DFT results

r2SCAN+rVV10 gives BaAg2SiTe2S2 in C2 a 4d orbital population per Ag atom (occupied states) of 9.9, a centroid of the occupied Ag 4d PDOS (E_VBM = 0) of -4.45 eV, a 5p orbital population per Ba atom (occupied states) of 6.0, a centroid of the occupied Ba 5p PDOS (E_VBM = 0) of -14.02 eV, a 3p orbital population per Si atom (occupied states) of 2.3 and a 5s orbital population per Te atom (occupied states) of 1.8. r2SCAN with HSE06 band edges gives a missing O atom in K₃B₆O₁₀Br in R3m (site 3a: 0 0 0.66) (remark: further charges may be stable) a N_unpaired (q = +2) of 0.00, a N_unpaired (q = +1) of 1 and a N_unpaired (q = 0) of 0.00.